Calculated properties

Compound & Space group & Method & Result \\
\hline
CrMoN2 & P-3m1 & MACE-MPA-0 (machine-learned potential) & volume of the conventional unit cell (Z = 1) 37.04 Å³ \\
CaTm2O4 & Fd-3m & r2SCAN+rVV10 & volume of the conventional unit cell (56 atoms) 835.0 Å³ \\
tetragonal Sr$_{2}$Zn$_{7}$Al & P-4m2 & r²SCAN & volume of the conventional unit cell (Z = 1) 201.2 Å³ \\
rhombohedral HgZnSe$_{2}$ & R3m & Stillinger-Weber (force field) & volume of the conventional unit cell (hexagonal axes) 303.3 Å³; number of formula units Z 3; volume per atom 25.27 Å³ \\
trigonal PbSiGe$_{2}$ & P3m1 & PET-OMat-S (machine-learned potential) & volume of the conventional unit cell (Z = 1) 109.0 Å³ \\
orthorhombic InGa$_{2}$N$_{3}$ & Imm2 & PBE & volume of the conventional unit cell 156.9 Å³; number of atoms in the cell 12 \\
MnAl2GeO6 & R3 & HISS & volume of the conventional unit cell (hexagonal axes, 30 atoms) 275.9 Å³ \\
cubic Cu$_{3}$CdFe$_{4}$O$_{12}$ & Im-3 & r2SCAN+U & volume of the conventional unit cell (40 atoms) 395.6 Å³; volume per atom 9.890 Å³ \\